interstitial F at the Ti3SiC2(0001)/4H-SiC(0001) interface, 3.05 x 10^14 cm^-2 by HSE06 (remark: the reference site may not be converged; a lone dopant may differ; an idealized interface; the same calculation in r2SCAN failed its lab check on Si and Ge) -> dopant segregation energy, 4H-SiC bulk to interface -3.98 eV, interfacial segregation energy relative to bulk Ti3SiC2 -0.71 eV, E_seg(from bulk 4H-SiC) − E_seg(from bulk Ti3SiC2) -3.27 eV
Sb in place of Si at the interface of Er3Si5(11-21) on Si(001), 1.69×10¹⁴ per cm² by HSE06 (remark: a nearly equal site gives another shift; the reference site may not be converged; a lone dopant may differ; an idealized interface; the same calculation in r2SCAN failed its lab check) -> E(impurity at interface) − E(impurity in bulk Si) -1.52 eV, interfacial segregation energy relative to bulk Er3Si5 -0.44 eV, E(impurity in Er3Si5) − E(impurity in Si) -1.08 eV
Ge on (001) Si with C substitution for either Ge or Si at the interface, 0.84 x 10^14 cm^-2 by r²SCAN -> E(impurity at interface) − E(impurity in bulk Si) -0.04 eV, E(impurity at interface) − E(impurity in bulk Ge) -0.39 eV, band offset shift (Ge − Si) 0.00 eV
TiSi(010)/Si(110) interface with interstitial O, 1.59 x 10^14 cm^-2 by r²SCAN (remark: a nearly equal site gives another shift; the contact is strongly strained; an idealized interface; this method failed its lab check) -> E(impurity at interface) − E(impurity in bulk Si) -0.38 eV, interfacial segregation energy relative to bulk TiSi -1.69 eV, E(impurity in TiSi) − E(impurity in Si) 1.31 eV
Se-doped NiSi(212)/Si(001) interface (Se on Si site), 1.69 x 10^14 cm^-2 by r²SCAN (remark: the contact is strongly strained; an idealized interface; this method failed its lab check) -> E(impurity at interface) − E(impurity in bulk Si) -1.42 eV, interfacial segregation energy relative to bulk NiSi -1.32 eV, E(impurity in NiSi) − E(impurity in Si) -0.10 eV
In in place of Si at the interface of NiSi(100) on Si(111), 1.3×10¹⁴ per cm² by HSE06 (remark: the contact is strongly strained; the reference site may not be converged; an idealized interface; the same calculation in r2SCAN failed its lab check) -> E(impurity at interface) − E(impurity in bulk Si) -1.45 eV, interfacial segregation energy relative to bulk NiSi -0.80 eV, E(impurity in NiSi) − E(impurity in Si) -0.65 eV
interfacial Zn occupying Al or Ga lattice sites in the Al0.25Ga0.75N/GaN(0001) heterostructure, 2.85 x 10^14 cm^-2 by HSE06 -> interfacial segregation energy relative to bulk GaN 0.00 eV, interfacial segregation energy relative to bulk Al0.25Ga0.75N -0.05 eV, E(dopant in Al0.25Ga0.75N) − E(dopant in GaN) 0.05 eV
C in place of As at the interface of Au(001) on GaAs(001), 0.78×10¹⁴ per cm² by r²SCAN (remark: an idealized interface; this method failed its lab check on Si and Ge) -> interfacial segregation energy relative to bulk GaAs -0.41 eV, ΔΦBn (doped − undoped) 0.05 eV
interfacial Te_Si in the abrupt model of SiO2 on Si(111), 0.49 x 10^14 cm^-2 by r²SCAN (remark: another sort of site lies lower; an idealized interface; this method failed its lab check) -> E(impurity at interface) − E(impurity in bulk Si) -0.07 eV, ΔV_dopant (electron energy, SiO2 − Si) -0.50 eV
Bi in place of N at the interface of In0.25Ga0.75N on GaN(0001), 0.95×10¹⁴ per cm² by r²SCAN -> interfacial segregation energy relative to bulk GaN -1.01 eV, interfacial segregation energy relative to bulk In0.25Ga0.75N 0.05 eV
Cl as an interstitial at the interface of NiSi(001) on Si(001), 0.56×10¹⁴ per cm² by r²SCAN (remark: another sort of site lies lower; the contact is strongly strained; an idealized interface; this method failed its lab check) -> E(impurity at interface) − E(impurity in bulk Si) -2.72 eV, interfacial segregation energy relative to bulk NiSi -4.87 eV
Bi-doped NiGe(010)/Ge(001) interface (Bi on Ge site), 1.55 x 10^14 cm^-2 by r²SCAN (remark: the reference site may not be converged; an idealized interface; this method failed its lab check) -> E(impurity at interface) − E(impurity in bulk Ge) -1.03 eV, interfacial segregation energy relative to bulk NiGe -0.94 eV, E(impurity in NiGe) − E(impurity in Ge) -0.09 eV